Calculated properties

| formula | space group | method | result |
|---|---|---|---|
| Mn2TiS4 | Cm | PBEsol | unit-cell volume (14 atoms) 197.3 Å³ |
| Sn2STe | Pmc21 | PET-MAD-S 1.6 (machine-learned potential) | cell volume V (8 atoms) 239.4 Å³ |
| Mg4PtSi2 | R-3m | r2SCAN | unit cell volume (hexagonal axes, Z = 3) 422.9 Å³ |
| SiCl3At | Pmn21 | r²SCAN+D3(BJ) | cell volume (Z = 2) 339.6 Å³ |
| LiAgTa2O6 | R3 | r2SCAN | unit cell volume (hexagonal axes) 346.3 Å³; number of formula units Z 3 |
| Sc3AlN4 | C2/m | PBE | unit cell volume 173.1 Å³; number of formula units Z 2 |
| TiZr2NbSi8 | Pmm2 | MACE-MPA-0 (machine-learned potential) | conventional cell volume 188.2 Å³; number of atoms in the cell 12; volume per atom 15.68 Å³ |
| Ge4H6Cl10Si4 | P-1 | HSE06+D3 | volume of the unit cell (24 atoms) 594.1 Å³ |
| Mn3FeB2C2 | Pm | PBEsol | cell volume 61.29 Å³; number of formula units Z 1 |
| ScLaInAlO6 | R3 | LDA | cell volume (hexagonal axes) 341.4 Å³; number of formula units Z 3 |
| C | Ia-3 | r2SCAN | unit cell volume 89.47 Å³; number of atoms in the cell 16 |
| Sr2Zn4Sn3Bi | P-4m2 | r2SCAN | unit cell volume (10 atoms) 252.5 Å³ |
| perovskite-type rubidium tantalate | - | PBE | volume of the unit cell (Z = 1) 67.20 Å³; volume per atom 13.44 Å³ |
| KSrFe2O3F3 | Pmma | r²SCAN+U | volume of the conventional unit cell 252.6 Å³; number of atoms in the cell 20; volume per atom 12.63 Å³ |
| TiNbMo2 | Fm-3m | r2SCAN | cell volume V 258.9 Å³; number of atoms in the cell 16 |
| Cd3Hg2Se4Te | Imm2 | LDA | volume of the unit cell (20 atoms) 574.9 Å³; volume per atom 28.74 Å³ |
| WOCl3 | Immm | r2SCAN | cell volume 477.8 Å³; number of atoms in the cell 20 |
| BiSbO3 | Pna21 | PBEsol | cell volume V 342.6 Å³; number of atoms in the cell 20 |
| Zr5FePt2 | Pbam | r2SCAN | cell volume V 316.3 Å³; number of formula units Z 2; volume per atom 19.77 Å³ |
| Nb2WB2 | Cmmm | r2SCAN | cell volume 123.2 Å³; number of formula units Z 2; volume per atom 12.32 Å³ |
| Y4Fe4BC3 | I4mm | PET-OMat-S (machine-learned potential) | unit cell volume (Z = 2) 365.1 Å³ |
| titanium aluminum carbide 312 MAX phase | - | PBEsol | unit cell volume (12 atoms) 149.1 Å³; volume per atom 12.43 Å³ |
| ScIr2Ga | Fm-3m | PET-MAD-S 1.6 (machine-learned potential) | volume of the conventional unit cell 241.6 Å³; number of atoms in the cell 16; volume per atom 15.10 Å³ |
| Ta2Se5 | C2/m | MS-PBEl | unit cell volume 502.7 Å³; number of formula units Z 2 |
| TaCoB3 | Cmcm | r2SCAN | unit cell volume 172.0 Å³; number of formula units Z 4; volume per atom 8.600 Å³ |
| La2MnAlO6 | P4/mmm | PBE | unit cell volume (Z = 1) 114.6 Å³ |
| LuTiO3Br | C2/m | HSE06 | volume of the unit cell 367.0 Å³; number of atoms in the cell 24; volume per atom 15.29 Å³ |
| YSeCl | Pmmn | r²SCAN+rVV10 | unit cell volume (6 atoms) 171.2 Å³; volume per atom 28.53 Å³ |
| TiGe | F-43m | PBEsol | volume of the unit cell (8 atoms) 191.3 Å³ |
| Ca3GaO | Pm-3m | LDA | cell volume V (5 atoms) 102.3 Å³ |
| CH4N2Se | P21212 | r²SCAN+D3(BJ) | cell volume 183.3 Å³; number of atoms in the cell 16 |
| SnSi5Ge6 | C222 | GFN1-xTB (tight binding) | cell volume V (24 atoms) 569.9 Å³ |